DFT results

We ran r2SCAN with HSE06 band edges on the TiC/ZnTe (110) contact (remark: this method failed a lab check: a barrier's change between two contacts on one III–V crystal; this method failed a lab check: a barrier's change between two nitrides or other such compounds on Si or Ge) and found that its Schottky barrier Φ_n is 0.76 eV and its Schottky barrier Φ_p is 1.20 eV.
We ran r2SCAN+rVV10 on LaMg2Bi3 (Pmc21) and found that its volume-specific absorption cross-section σ_abs/V of a small sphere in H₂O (400–700 nm) is 12 μm²/μm³ and its volume-specific absorption cross-section σ_abs/V of a small sphere in H₂O (700–1350 nm) is 4.2 μm²/μm³.
When a-Se₄₂As₃₅Ge₂₃ is calculated with r2SCAN+rVV10 (remark: a learned potential made the glass; this method failed its lab check; its conductivities tend to be low), the thermal conductivity at 100 K from Allen-Feldman theory is 0.140 W/(m·K), the thermal conductivity at 150 K from Allen-Feldman theory is 0.150 W/(m·K), the thermal conductivity at 200 K from Allen-Feldman theory is 0.154 W/(m·K), the thermal conductivity at 250 K from Allen-Feldman theory is 0.156 W/(m·K), the thermal conductivity at 400 K from Allen-Feldman theory is 0.158 W/(m·K) and the thermal conductivity at 500 K from Allen-Feldman theory is 0.159 W/(m·K).
We ran rSCAN on Ru6GeSi2 (P-6) and found that its volume per atom is 13.7 Å^3/atom.
We ran r2SCAN+U on BaHfO2(O2) (P42/mmc) and found that its volume per atom is 13.1 Å^3/atom.
When MnRu2Li (R-3m) (at 12 GPa) is calculated with DFT (PBEsol), the magnetization M is 0.00 Bohr magnetons per atom.
When a (110) slab of Ti₆InGa (Cmmm) is calculated with r2SCAN meta-GGA, the surface energy γ is 1.75 J m⁻².
We ran r2SCAN meta-GGA on Zn₄Se₃S (P4̄3m) and found that its directionally averaged linear thermal expansion coefficient α_L at 1000 K is 8.7 ppm/K and its directionally averaged linear thermal expansion coefficient α_L at 1300 K is 8.7 ppm/K.
We ran r2SCAN meta-GGA on a configurationally random alloy of AgInₓAl₁₋ₓO₂ (x = 0.233) (R3̄m) and found that its ΔH_f is -1.93 eV per atom.
We ran r2SCAN+rVV10 on ThPd₅Ag₂ (I4/mmm) and found that its density ρ is 12.00 g/cm³, its signed distance to the hull of all other phases (positive above) is -15 meV/atom, its crystal binding energy relative to isolated atoms is 4.92 eV per atom and its density of states at the Fermi level is 0.20 per eV per atom.
We ran SevenNet-0 (machine-learned potential) on MgCd₂ZnSO₃ (Pm) (+1.6% strain along the [010] axis, no transverse cell relaxation) and found that its lowest ω_opt(Γ) (< 0 if imaginary) is 62.08 1/cm.
We ran r2SCAN+U on BaFe₂F₇ (P2₁/c) and found that its ΔH_f is -3.11 eV per atom.